DFT results

fcc copper (Cu) by PBEsol -> mean linear thermal expansion coefficient at 300 K 14.06 10⁻⁶/K, mean Grüneisen parameter at 300 K 2.013, heat capacity at constant pressure at 300 K 24.24 J/(mol K), entropy at 298.15 K 31.40 J/(mol K); vs lab value: linear thermal expansion coefficient = 16 10⁻⁶/K (bonding wire), Grüneisen parameter = 1.9 (298 K, thermal expansion), heat capacity = 24.5 J/(mol K) (300 K), standard entropy = 33 J/(mol K) (298 K)
hexagonal tungsten mononitride (WN) (P-6m2) by PBEsol -> lowest optical phonon at the zone centre (negative if imaginary) 475.6 cm⁻¹, mean linear thermal expansion coefficient at 300 K 7.788 10⁻⁶/K, thermal expansion coefficient across the c axis at 300 K 5.621 10⁻⁶/K, thermal expansion coefficient along the c axis at 300 K 12.12 10⁻⁶/K, mean Grüneisen parameter at 300 K 2.769, heat capacity at constant pressure at 300 K 42.58 J/(mol K)
zinc-blende GaSb (F-43m), at 3 GPa by PET-OMAD-S (machine-learned potential) -> mean linear thermal expansion coefficient at 300 K 3.146 10⁻⁶/K, mean Grüneisen parameter at 300 K 0.404, heat capacity at constant pressure at 300 K 47.40 J/(mol K), entropy at 298.15 K 77.40 J/(mol K); vs lab value: GaSb (F-43m) at ambient pressure: linear thermal expansion coefficient = 6.2 10⁻⁶/K, Grüneisen parameter = 0.75 (high-temperature value, thermal expansion), heat capacity = 48.5 J/(mol K) (298.15 K), standard entropy = 76.1 J/(mol K) (298 K)
cubic AlIr2Zr3 (Fd-3m) by PBEsol, quasi-harmonic to first order, at constant pressure -> heat capacity at constant pressure at 300 K by PBEsol 145.8 J/(mol K)
tetragonal AlZr (P4/mmm) by PBEsol -> mean linear thermal expansion coefficient at 300 K 9.226 10⁻⁶/K, mean Grüneisen parameter at 300 K 1.478, heat capacity at constant pressure at 300 K 47.46 J/(mol K), entropy at 298.15 K 58.64 J/(mol K)
BaCd2P2 (P-3m1) by a learned potential, harmonic, at constant volume, on a structure that the potential relaxed and DFT didn't -> harmonic heat capacity at 298 K by a learned potential 117.5 J/(mol K)
hexagonal LiPt (P-6m2) by PET-OMAD-S (machine-learned potential) -> lowest optical phonon at the zone centre (negative if imaginary) 223.2 cm⁻¹, mean linear thermal expansion coefficient at 300 K 8.168 10⁻⁶/K, thermal expansion coefficient across the c axis at 300 K 7.688 10⁻⁶/K, thermal expansion coefficient along the c axis at 300 K 9.127 10⁻⁶/K, mean Grüneisen parameter at 300 K 1.099, heat capacity at constant pressure at 300 K 43.82 J/(mol K)
trigonal Cs2I3Rb (P-3m1) by PET-OMAD-S (machine-learned potential) -> mean linear thermal expansion coefficient at 300 K 44.94 10⁻⁶/K, mean Grüneisen parameter at 300 K 1.796, heat capacity at constant pressure at 300 K 159.66 J/(mol K), entropy at 298.15 K 366.48 J/(mol K)
monoclinic AcAlCl6 (C2) by PET-MAD, harmonic, on a structure that the potential relaxed and DFT didn't -> ratio of the lowest phonon gap's upper edge to its lower (1 if there is no gap) by a learned potential 1.38, zero-point energy by a learned potential 31.7 meV per atom, vibrational entropy at 298 K by a learned potential 307.2 J/(mol K)
rhombohedral Rh2Te3 (R-3) by PET-OMAD, quasi-harmonic to first order, at constant pressure (on a structure that the potential relaxed and DFT didn't) -> heat capacity at constant pressure at 300 K by a learned potential 121.5 J/(mol K)
rhombohedral FeLiMn2O6 (R3) by PBEsol, harmonic, at constant volume -> harmonic heat capacity at 298 K by PBEsol 185 J/(mol K)
rhombohedral CoMn2NiO6 (R3) by PBEsol, harmonic -> ratio of the lowest phonon gap's upper edge to its lower (1 if there is no gap) by PBEsol 1.02, zero-point energy by PBEsol 71.4 meV per atom, vibrational entropy at 298 K by PBEsol 159 J/(mol K), harmonic heat capacity at 298 K by PBEsol 186 J/(mol K)
hexagonal Mo2P3 (P-6m2) by r2SCAN, quasi-harmonic to first order, at constant pressure, with the electrons' part, if any -> heat capacity at constant pressure at 300 K by r2SCAN 104.5 J/(mol K)
orthorhombic B2Co2GdRh (Cmmm) by PBEsol, quasi-harmonic to first order, at constant pressure, with the electrons' part, if any -> heat capacity at constant pressure at 300 K by PBEsol 129.6 J/(mol K)
trigonal AlLiP2S6 (P312), element: Li by r2SCAN+rVV10, harmonic -> ratio of the lowest phonon gap's upper edge to its lower (1 if there is no gap) by r2SCAN 1.12, zero-point energy by r2SCAN 52.4 meV per atom, vibrational entropy at 298 K by r2SCAN 240 J/(mol K), mean frequency of Li's vibrations by r2SCAN 207 cm⁻¹, mean force constant of Li by r2SCAN 19 N/m, root-mean-square displacement of Li along one axis at 0 K by r2SCAN 0.1123 Å
tetragonal Al3W2 (I4/mmm) by PBEsol -> lowest optical phonon at the zone centre (negative if imaginary) 111.8 cm⁻¹, mean linear thermal expansion coefficient at 300 K 7.169 10⁻⁶/K, mean Grüneisen parameter at 300 K 1.412, heat capacity at constant pressure at 300 K 114.60 J/(mol K), entropy at 298.15 K 138.95 J/(mol K)